DFT results

formula, space group, functional, result
Pd4Au2Ag3, "C2/m, no. 12", HSE06, cell volume (Z = 2) 294.3 Å³
ditantalum silicide, "P-3m1, no. 164", LDA, unit cell volume 50.26 Å³; number of formula units Z 1
AlTi2O5, "Cmcm, no. 63", r²SCAN, unit-cell volume 346.9 Å³; number of formula units Z 4
CaHg2Zn2Te5, "R3m, no. 160", r²SCAN, "unit cell volume (hexagonal axes, Z = 3) 1021 Å³"
Lu2TiTa2Si4, "P4_1, no. 76", r²SCAN, unit cell volume 616.0 Å³; number of formula units Z 4; volume per atom 17.11 Å³
TlGeI3, R3m, PBEsol, unit cell volume (hexagonal axes) 593.4 Å³; number of formula units Z 3
NiAs-type titanium monoantimonide, -, rev-vdW-DF2, unit-cell volume 87.32 Å³; number of atoms in the cell 4; volume per atom 21.83 Å³
CaTa2(BO3)4, "P-1, no. 2", r²SCAN, unit cell volume (19 atoms) 220.6 Å³
Mg2PtZn, Pmmn, r²SCAN, unit cell volume (8 atoms) 129.3 Å³; volume per atom 16.16 Å³
Ta5W2, "R-3m, no. 166", PBEsol, "unit cell volume (hexagonal axes, Z = 3) 356.9 Å³"
MgSc2ZrO6, R3, MACE-MPA-0 (machine-learned potential), "unit-cell volume (hexagonal axes, Z = 3) 361.8 Å³; volume per atom 12.06 Å³"
Ga3AlAs4, "P3m1, no. 156", PET-MAD-S 1.6 (machine-learned potential), unit cell volume (8 atoms) 182.9 Å³
MnMo6Te6, "C2/m, no. 12", r2SCAN+rVV10, conventional cell volume 647.7 Å³; number of formula units Z 2
CaMn4O8, P-1, r2SCAN+U, cell volume 168.5 Å³; number of formula units Z 1
Gd2S3-type scandium sesquioxide, -, r2SCAN+D3(BJ)-ATM, unit cell volume (Z = 4) 204.8 Å³
SrCu2Ag3, "R3m, no. 160", MACE-MPA-0 (machine-learned potential), "unit cell volume (hexagonal axes, Z = 3) 359.6 Å³"